First-principles data

According to r2SCAN+rVV10, NaSrP3O9 (space group P-1) has a unit-cell volume (28 atoms) of 360.6 Å³ and a volume per atom of 12.88 Å³.
According to DFT-PBE, Ga6Al2AsP5Sb2 (space group Pm) has a unit-cell volume of 373.4 Å³ and a number of atoms in the cell of 16.
At the DFT-r2SCAN level, BeSnPSb (space group Cc) shows a unit-cell volume (Z = 4) of 378.5 Å³ and a volume per atom of 23.66 Å³.
According to DFT-PBE, TaV3Nb2N6 (space group P-6) has a unit-cell volume (12 atoms) of 127.8 Å³.
According to DFT-r2SCAN, Pd12AgAl3 (space group P4/mmm) has a unit-cell volume of 236.0 Å³ and a number of formula units Z of 1.
At the MACE-MPA-0+D3(BJ) (machine-learned potential) level, Pb3HfTi2O9 (space group P4/mmm) shows a unit-cell volume (Z = 1) of 194.7 Å³.
According to DFT-r2SCAN, Ca2CdO2Cl2 (space group C2/m) has a unit-cell volume of 279.2 Å³, a number of formula units Z of 2 and a volume per atom of 19.94 Å³.
According to DFT-PBE, BaPbRu2O6 (space group Imm2) has a unit-cell volume (Z = 2) of 259.2 Å³ and a volume per atom of 12.96 Å³.
At the DFT-r2SCAN level, B6C (space group R-3m) shows a unit-cell volume (hexagonal axes, Z = 6) of 301.1 Å³.
According to r2SCAN+rVV10, CsCu2NbSe2S2 (space group Cc) has a unit-cell volume (32 atoms) of 826.9 Å³.
According to DFT-PBEsol, CaCuSi (space group P-62m) has a unit-cell volume (9 atoms) of 160.3 Å³ and a volume per atom of 17.81 Å³.
At the r2SCAN+rVV10 level, RbHgAuS2 (space group P2/c) shows a unit-cell volume (10 atoms) of 272.6 Å³ and a volume per atom of 27.26 Å³.
According to r2SCAN+rVV10, C28H37N3O9 (space group P1) has a unit-cell volume (77 atoms) of 634.5 Å³.
According to r2SCAN+rVV10, LaAlSiS5 (space group Fmmm) has a unit-cell volume of 1811 Å³, a number of formula units Z of 8 and a volume per atom of 28.30 Å³.
According to HSE06+D3(BJ), BiSbSSe2 (space group C2/m) has a unit-cell volume of 511.8 Å³ and a number of formula units Z of 4.
According to SevenNet-0+D3(BJ) (machine-learned potential), Al5PAs4 (space group R3m) has a unit-cell volume (hexagonal axes) of 666.7 Å³ and a number of formula units Z of 3.
At the MACE-MPA-0 (machine-learned potential) level, Ni6Al5Pb (space group Cmmm) shows a unit-cell volume (24 atoms) of 311.7 Å³.
At the DFT-r2SCAN level, Ba2NiZnAs2 (space group P-6m2) shows a unit-cell volume of 152.6 Å³ and a number of formula units Z of 1.
At the r2SCAN+rVV10 level, AuGeSe3 (space group Pbcn) shows a unit-cell volume of 1136 Å³, a number of atoms in the cell of 40 and a volume per atom of 28.40 Å³.
At the r2SCAN+U level, Cd6NiO8 (space group Fm-3m) shows a unit-cell volume (Z = 4) of 786.6 Å³.
According to DFT-PBEsol, Ca2TiPtO6 (space group I4/m) has a unit-cell volume of 225.6 Å³ and a number of formula units Z of 2.
At the PET-OMAD-S (machine-learned potential) level, Sc2In2Al3N7 (space group Cm) shows a unit-cell volume of 292.0 Å³ and a number of atoms in the cell of 28.
According to DFT (LDA), AgScS2 (space group P3m1) has a unit-cell volume of 77.62 Å³ and a number of formula units Z of 1.
According to DFT (LDA), ordered CdSe0.5S0.5 (space group P-4m2) has a unit-cell volume (4 atoms) of 103.7 Å³ and a volume per atom of 25.92 Å³.
According to PET-MAD-S 1.6 (machine-learned potential), LiK2BiCl6 (space group R3) (remark: doubtful) has a unit-cell volume (hexagonal axes, 30 atoms) of 828.1 Å³.
According to DFT-PBEsol, PbGaAlTe4 (space group P4/nbm) has a unit-cell volume of 432.0 Å³, a number of formula units Z of 2 and a volume per atom of 30.86 Å³.
According to rev-vdW-DF2, ordered Ge1.5Sn1.5N4 (space group P-6) has a unit-cell volume (14 atoms) of 205.6 Å³.
At the r2SCAN+rVV10 level, MgMnCo2 (space group P4/mmm) shows a unit-cell volume of 49.44 Å³ and a number of atoms in the cell of 4.
At the DFT-PBE level, Co2VGa (space group Fm-3m) shows a unit-cell volume of 191.5 Å³ and a number of formula units Z of 4.
According to rVV10, Sn4H8N2S2 (space group C2/c) has a unit-cell volume of 1050 Å³ and a number of formula units Z of 4.
At the PET-OMAD-S+D3(BJ) (machine-learned potential) level, trigonal elemental selenium shows a unit-cell volume of 67.23 Å³ and a number of atoms in the cell of 3.
At the SevenNet-0 (machine-learned potential) level, Li4CuAgAu2O4 (space group Fmm2) shows a unit-cell volume of 630.9 Å³ and a number of formula units Z of 4.